At the r2SCAN+rVV10 level, a-Ge-Nb-Ta-Hf-O (cation ratio Ge:Nb:Ta:Hf = 30:26:24:20) (remark: a learned potential made the glass) shows a density of 5.83 g/cm³.